compound & symmetry & system & functional & γ [mJ/(mol K²)] \\
\hline
IrRhGe4 & P4/mmm, No. 123 & - & PBEsol+DMFT & 5.832 \\
SrCaRh3Zn & R3m, No. 160 & - & PBEsol+DMFT & 9.042 \\
Ti3RuCoCu & I4/mmm, No. 139 & biaxial ε∥ = -0.75%, (001) plane & PBEsol+DMFT & 22.506 \\
LaNiCuSi2 & P4/nmm, No. 129 & - & PBEsol+DMFT & 4.550 \\
La2CoAg & P21/m & - & PBEsol+DMFT & 7.504 \\
W2HfVN4 & R3m, No. 160 & - & PBEsol+DMFT & 15.376 \\
Pb2TiNbO6 & P4/mmm & - & PBEsol+DMFT & 7.90 \\
CoNi2Al2 & - & (10-11) film, about 9 Å thick (on the ordered crystal's own axes) & PBEsol+DMFT & 17.915 \\